BaSrPdAl in R3m by r2SCAN+rVV10 => net magnetic moment 0.15 μB/atom
rhombohedral gadolinium indium oxide Gd$_3$InO$_6$ in R$\bar{3}$, at a temperature of 300 K by DFT-r2SCAN => frequency below which heat is carried (50%) 50 cm-1, frequency below which heat is carried (90%) 123 cm-1
tetragonal VNiGa$_2$ intermetallic in P4/mmm by PET-OMat-S (machine-learned potential) => shear modulus (Hill average) 58.77 GPa, Young's modulus (Hill average) 155.3 GPa, elastic constant C11 232.4 GPa, elastic constant C12 73.42 GPa, elastic constant C13 129.7 GPa, elastic constant C33 175.2 GPa
tetragonal ReCs$_2$Br$_5$F in I4mm by r2SCAN+rVV10 => energy above hull 32 meV/atom, cohesive energy 3.49 eV/atom, density 4.94 g/cm³, formation energy with spin-orbit coupling -1.495 eV/atom
cubic ScCoRuIn intermetallic in F$\bar{4}$3m by r2SCAN+SOC => orbital moments (spins along [1 −1 1], Co) 0.058 μB, orbital moments (spins along [110], Co) 0.057 μB, orbital moments (spins along [110], Ru) 0.002 μB
monoclinic rhodium titanium ruthenium selenide RhTiRuSe$_4$ in Cm by DFT-r2SCAN => magnetisation 0.033 T, spin polarisation at Fermi level 10 %
rhombohedral titanium gallium carbide Ti$_2$GaC(11$\bar{2}$0) in R$\bar{3}$m, 6.1-Å-thick slab by DFT-r2SCAN => density of states within about 0.2 eV of the Fermi level 0.740 states/eV per atom
Mg3CrN4 in Pmn21 by r2SCAN shifted to the HSE06 gap => refractive index at long wavelengths 2.42, electronic permittivity 5.85, refractive index at 589 nm 2.61, birefringence at long wavelengths 0.018, birefringence at 589 nm 0.030, Abbe number 8.1
monoclinic lanthanum iridium germanide La$_2$IrGe$_2$ in C2/m by DFT-r2SCAN => bulk modulus 80 GPa
orthorhombic Y$_2$In$_5$Ga intermetallic in Pbam by DFT-r2SCAN => shear modulus 29.8 GPa, Young's modulus 77.1 GPa, Poisson ratio 0.29, density 7.18 g/cm³, hydrostatic bulk modulus 62.1 GPa, universal anisotropy index 0.02
orthorhombic Ga$_2$ZnMg$_3$Y$_2$Gd in Amm2, Mössbauer signal from 155Gd nuclei by DFT-r2SCAN => isomer shift against a source in SmPd3 (Gd) 0.39 mm/s, quadrupole coupling (Gd) 4.92 mm/s, field gradient Vzz (Gd) 11.2 ×10²¹ V/m², field gradient's asymmetry (Gd) 0.97
Na3Ti2VO6 in P-1 by r2SCAN+U => nearest neighbours (Ti–O) 1.92 Å, nearest neighbours (V–O) 2.12 Å, nearest neighbours (Na–O) 2.31 Å
monoclinic cesium gold tin sulfide CsAuSnS$_3$ in C2/m by DFT-HSE06 => calculated least direct gap 2.63 eV, calculated band gap with spin-orbit coupling 2.46 eV, calculated least direct gap with spin-orbit coupling 2.56 eV
monoclinic YbH$_2$O$_2$Cl(010) in P2$_1$/m, 3.5-Å-thick slab by SOGGA (remark: doubtful: it includes the strain energy of another functional's geometry) => surface energy 0.39 J/m2
triclinic silver tungsten oxide Ag$_2$W$_2$O$_7$ in P$\bar{1}$, N at the O position ($\mathrm{N_{O}}$), 2i site, fractional coordinates 0.11, 0.14, 1.0, in equilibrium with the competing phases the host would decompose into by r2SCAN with HSE06 band edges => formation energy with Fermi level at valence band top (charge +1) 5.62 eV, formation energy with Fermi level at valence band top (charge 0) 4.69 eV, formation energy with Fermi level at valence band top (charge -1) 5.66 eV
W2MoCo3 in Pmm2, -1.2% biaxial strain in the (010) plane by DFT-PBEsol => density of states within about 0.2 eV of the Fermi level 1.132 states/eV per atom, energy relative to the unstrained cell 2.915 meV/atom, mean in-plane stress, positive in tension -3.053 GPa